Computed values

Experimentally, NaAlSi2O6 (C2/c) has a heat capacity of 38.34 cal/(mol K) (jadeite, 298 K).
Task: estimate the r2SCAN result for jadeite (NaAlSi2O6) (space group C2/c).
Answer: constant-volume heat capacity (Cv, 50 K) 11 J/(mol K), constant-volume heat capacity (Cv, 100 K) 48 J/(mol K), constant-volume heat capacity (Cv, 200 K) 116 J/(mol K), constant-volume heat capacity (Cv, 298 K) 159 J/(mol K), constant-volume heat capacity (Cv, 600 K) 216 J/(mol K) and constant-volume heat capacity (Cv, 1000 K) 236 J/(mol K)